When Rb4B9S9 (P-1, no. 2) is calculated with DFT (r2SCAN), the conduction-band effective mass is 2.20 m_e.
When MnTaWO6 (P4_2nm, no. 102) is calculated with hybrid DFT (HSE06), the theoretical direct gap Eg^dir is 1.74 eV.
We ran DFT (r2SCAN) on Hf2PtGa2 (P4/mbm, no. 127) and found that its number of 5d electrons per hafnium atom in filled states is 3.0, its occupied Hf 5d band centre relative to EF is -2.33 eV, its number of 5d electrons per platinum atom in filled states is 8.8, its occupied Pt 5d band centre relative to EF is -3.86 eV, its number of 4s electrons per gallium atom in filled states is 1.0 and its occupied Ga 4s band centre relative to EF is -7.46 eV.
We ran DFT (r2SCAN) on Ca2Ir (I4/mcm) and found that its number of 5d electrons per iridium atom in filled states is 8.8 and its occupied Ir 5d band centre relative to EF is -1.71 eV.
We ran r2SCAN+rVV10 on NaInTe (Cmcm, no. 63) and found that its number of 5s electrons per indium atom in filled states is 1.2, its indium 5s band centre (filled states only, valence band top at zero) is -6.12 eV, its number of 5p electrons per indium atom in filled states is 1.9, its number of 5s electrons per tellurium atom in filled states is 1.7, its tellurium 5s band centre (filled states only, valence band top at zero) is -11.67 eV and its number of 5p electrons per tellurium atom in filled states is 4.8.
When Mg31Zn8RuO40 (P4/mmm, no. 123) is calculated with DFT (r2SCAN), the crystal density is 4.45 g/cm3, the ΔE vs. competing phases is 36 meV atom⁻¹ and the E_coh per atom is 4.93 eV/atom.
When a Si-for-P substitution (SiP) in FePO4 (C2, no. 5) (substituted fraction x = 1/4) is calculated with DFT (r2SCAN) (remark: doubtful), the M_tot per cell is 0.005 μB and the largest local magnetic moment (spin contribution) is 4.036 μB.
When MnP-type IrSi is calculated with DFT (r2SCAN) (remark: has imaginary modes), the wavenumber of the most imaginary phonon mode is -30 cm⁻¹ and the phonon cut-off frequency ν_max is 455 cm⁻¹.
We ran r2SCAN with HSE06 band edges on a vacancy on the O sublattice (VO) in PbAs2O6 (P-31m, no. 162) (remark: further charges may be stable) and found that its zero-phonon transition energy for electron capture by the q = +1 defect is 2.03 eV, its Franck–Condon relaxation energy on electron trapping by the +1 charge state is 1.23 eV, its average phonon energy for electron capture in charge state +1 is 59 meV, its classical electron capture barrier ΔEb (initial charge +1) is 0.13 eV, its emission peak energy for radiative electron capture in charge state +1 is 0.80 eV and its PL band width W(300 K) for electron capture by the +1 state is 0.70 eV.
We ran hybrid DFT (HSE06) on SrAgZnGa2 (I-4m2, no. 119) and found that its density of states N(E) averaged over approximately EF ± 0.2 eV is 0.408 states/eV per atom.
We ran optPBE-vdW on AgBi3S6 (P-1, no. 2) and found that its wavenumber of the lowest-lying optical phonon at the Brillouin zone centre (negative if imaginary) is 28.56 cm⁻¹.
We ran r2SCAN+U on RbBa2Ni2F9 (R3m) and found that its number of 4p electrons per rubidium atom in filled states is 6.0, its rubidium 4p band centre (filled states only, valence band top at zero) is -7.65 eV, its number of 5p electrons per barium atom in filled states is 5.9, its barium 5p band centre (filled states only, valence band top at zero) is -9.71 eV, its number of 3d electrons per nickel atom in filled states is 8.2 and its nickel 3d band centre (filled states only, valence band top at zero) is -1.47 eV.
We ran hybrid DFT (HSE06) on KAc2TaO6 (C2/m, no. 12) and found that its theoretical direct gap Eg^dir is 5.25 eV, its theoretical band-gap energy (incl. SOC) is 5.21 eV and its theoretical lowest direct energy gap with spin–orbit effects is 5.22 eV.
When C12H33F12N6NaO12Si2 (P-1, no. 2) is calculated with r2SCAN+rVV10 shifted to the HSE06 gap, the RI (long-wavelength limit) is 1.52, the high-frequency dielectric constant ε∞ is 2.31, the n(589 nm) is 1.53, the double refraction at long wavelengths is 0.068, the Δn(589 nm) is 0.071 and the constringence is 76.
We ran PBEsol+DMFT on an Ag-for-Mn substitution (AgMn) in HMnNiO3 (Cmc2_1, no. 36) (substituted fraction x = 1/4) and found that its largest persistent d-electron local moment in the paramagnet is 3.904 μB and its maximum instantaneous local moment of a d shell is 3.985 μB.
When TiMoMnRu3Ga2 (Cmme, no. 67) is calculated with DFT-PBEsol, the theoretical band-gap energy is 0.0 eV.
We ran DFT (r2SCAN) on YCo4Al (P-6m2, no. 187) and found that its Vzz(Y) is 5.27 ×10²¹ V/m², its yttrium electric field gradient (EFG) asymmetry parameter is 0.00, its Vzz(Al) is -2.74 ×10²¹ V/m², its aluminum electric field gradient (EFG) asymmetry parameter is 0.00, its absolute value of the nuclear quadrupole coupling constant of aluminum is 9.72 MHz and its highest pure quadrupole resonance frequency of aluminum is 2.92 MHz.
When Mg on Ba's site in BaMg2P2 (P-3m1) (in the growth that favours it most) is calculated with r2SCAN+rVV10 with HSE06 band edges (remark: further charges may be stable), the formation energy in the 0 charge state with the Fermi level at the valence band maximum is 0.90 eV.
When SrCaNI (P-3m1, no. 164) ((0001) in-plane biaxial strain of -1%) is calculated with hybrid DFT (HSE06), the theoretical band-gap energy is 3.1 eV.
We ran DFT (r2SCAN) on Ti4Nb3Al (P4/mmm, no. 123) and found that its logarithmic volume derivative of the magnetic moment is 4.26 and its bulk modulus is 120 GPa.
When SrLa2Pt (R-3m, no. 166) is calculated with DFT (r2SCAN), the local magnetic moment on Sr is 0.16 μB.
We ran DFT (LDA) on TiPt2S2Se4 (P3m1, no. 156) ((0001) in-plane biaxial strain of -0.5%) and found that its density of states N(E) averaged over approximately EF ± 0.2 eV is 0.289 states/eV per atom, its ΔE vs. the undeformed cell is 0.489 meV atom⁻¹ and its mean in-plane stress σ∥ (positive = tensile) is -0.868 GPa.
When Mn2Au8Zn (C2/m, no. 12) is calculated with DFT (r2SCAN), the manganese 3d density of states at the Fermi energy per eV per manganese atom is 0.29, the gold 5d density of states at the Fermi energy per eV per gold atom is 0.057 and the zinc 3d density of states at the Fermi energy per eV per zinc atom is 0.004.
We ran r2SCAN+rVV10 on an YSi2(001) [I4_1/amd]/InGaSb2(001) [P-4m2] [zincblende (100)] junction (remark: this method failed a lab check: work of separation) and found that its work of separation is 0.83 J m⁻².
When C12H11Cl3CoN6 (P-1, no. 2) (at a pressure of 1 GPa) is calculated with PBEsol+DMFT, the largest persistent d-electron local moment in the paramagnet is 2.831 μB and the maximum instantaneous local moment of a d shell is 2.864 μB.
When Pd4GaBi (Pmna, no. 53) is calculated with DFT (r2SCAN), the mean Bader charge on palladium atoms is -0.29 e, the mean Bader charge on gallium atoms is 0.68 e and the mean Bader charge on bismuth atoms is 0.49 e.
When KTlCuBr4 (P-1) is calculated with r2SCAN+U+rVV10, the atomic volume is 31 Å^3/atom.
We ran DFT (r2SCAN) on Ni2Ga2Ge (P-3m1) and found that its plasma energy ħω_p is 5.08 eV, its root-mean-square Fermi velocity is 6.95 ×10⁵ m/s, its ρ0 × λ is 14.1 ×10⁻¹⁶ Ω m², its min. plasma freq. is 3.81 eV, its maximum plasma energy ħω_p is 5.60 eV and its resistivity–mean free path product along the best axis is 12.0 ×10⁻¹⁶ Ω m².
When Ti3Nb2Ir (Cmmm, no. 65) is calculated with DFT (r2SCAN), the atomic volume is 16 Å^3/atom.
When Pr2Co2Al (Immm, no. 71) is calculated with DFT (r2SCAN) (remark: 4f moments left out), the largest local moment is 1.53 μB, the saturation magnetization is 0.26 T, the magnitude of the spin polarization at the Fermi level is 5 % and the magnetic energy difference ΔE = E_other − EFM (lowest-energy other order) is 21 meV per magnetic atom.
When ordered Zr0.5Ti0.5N (P4mm, no. 99) is calculated with OFR2, the density of states N(E) averaged over approximately EF ± 0.4 eV is 0.405 states/eV per atom.
When B6H10 (Cmc2_1, no. 36) is calculated with r2SCAN+rVV10 shifted to the HSE06 gap, the RI (long-wavelength limit) is 1.72, the high-frequency dielectric constant ε∞ is 2.95, the n(589 nm) is 1.75, the double refraction at long wavelengths is 0.066, the Δn(589 nm) is 0.078 and the constringence is 34.